Calculations on rhombohedral AlLaCaSiTe2 [R-3m] with r2SCAN+rVV10 yield a unit cell volume (hexagonal axes, 36 atoms) of 1078 Å³.

With PET-OMAD-S (machine-learned potential), we obtain for hexagonal PbTi4C3 [P63/mmc] a volume of the unit cell of 200.7 Å³ and a number of atoms in the cell of 16.

Calculations on CuGe2Sb2As [Cm] with HSEsol yield a unit cell volume (12 atoms) of 299.0 Å³.

Calculations on monoclinic Sn2BaO3 [C2/c] with r2SCAN yield a unit-cell volume of 501.9 Å³ and a number of formula units Z of 4.

Calculations on PbSe [Cmcm] with rev-vdW-DF2 yield a volume of the conventional unit cell (Z = 4) of 229.6 Å³ and a volume per atom of 28.70 Å³.

Calculations on rhombohedral Sn3GeO8 [R-3] with MACE-MPA-0 (machine-learned potential) yield a volume of the conventional unit cell (hexagonal axes, 36 atoms) of 388.9 Å³.

Calculations on L21 GaMnFe2 with rMS-RPBEl (remark: not the ground state; doubtful) yield a volume of the conventional unit cell of 188.9 Å³, a number of atoms in the cell of 16 and a volume per atom of 11.81 Å³.

With GFN1-xTB (tight binding), we obtain for Si7C [I-42m] a volume of the conventional unit cell of 299.6 Å³ and a number of atoms in the cell of 16.

With HISS, we obtain for orthorhombic Ti3MoC2Si2 [Pmm2] a volume of the unit cell of 105.6 Å³ and a number of atoms in the cell of 8.

Calculations on LBO (LiB3O5) with r2SCAN yield a unit cell volume (36 atoms) of 320.0 Å³.

Calculations on cubic Na8Se3O [Pm-3m] with PBEsol yield a conventional cell volume of 273.2 Å³ and a number of formula units Z of 1.

With r2SCAN, we obtain for Sn9Si7 [P3m1] a volume of the unit cell (16 atoms) of 449.4 Å³.

With r2SCAN+U+rVV10, we obtain for rhombohedral Mn3Na2Br8 [R-3m] a unit-cell volume (hexagonal axes, Z = 3) of 1088 Å³.

With PET-OMat-S (machine-learned potential), we obtain for tetragonal In5P4Sb [I-4m2] a unit-cell volume of 565.9 Å³, a number of atoms in the cell of 20 and a volume per atom of 28.30 Å³.

Calculations on rhombohedral WY6S12 [R-3] with PBEsol yield a unit-cell volume (hexagonal axes) of 1272 Å³ and a number of formula units Z of 3.

Calculations on triclinic Ni2Cu3FePd [P1] with MACE-MPA-0 (machine-learned potential) yield a unit cell volume of 86.02 Å³, a number of atoms in the cell of 7 and a volume per atom of 12.29 Å³.

With r2SCAN+rVV10, we obtain for rhombohedral URa4S6 [R-3c] a unit cell volume (hexagonal axes, Z = 6) of 2096 Å³.

With r2SCAN, we obtain for tetragonal In4RbI5 [I4/m] a unit-cell volume of 883.4 Å³, a number of atoms in the cell of 20 and a volume per atom of 44.17 Å³.

With PET-OMat-S (machine-learned potential), we obtain for monoclinic Ni3CuCa4Si8 [C2/m] a cell volume V (Z = 2) of 570.7 Å³ and a volume per atom of 17.83 Å³.

Calculations on WPt2 [I4/mmm] with r2SCAN yield a volume of the conventional unit cell (6 atoms) of 92.94 Å³ and a volume per atom of 15.49 Å³.

With PET-OMAD-S (machine-learned potential), we obtain for NbRh [P4/mmm] a cell volume V of 30.61 Å³ and a number of atoms in the cell of 2.

With r2SCAN, we obtain for cubic ScNaRb2F6 [Fm-3m] a cell volume V of 629.6 Å³, a number of formula units Z of 4 and a volume per atom of 15.74 Å³.

With AM05, we obtain for Cu3Au-type Ir3Hf a conventional cell volume of 59.85 Å³ and a number of atoms in the cell of 4.

Calculations on Mg2CdZnO4 [Pm] with PBEsol yield a volume of the conventional unit cell of 103.0 Å³, a number of atoms in the cell of 8 and a volume per atom of 12.88 Å³.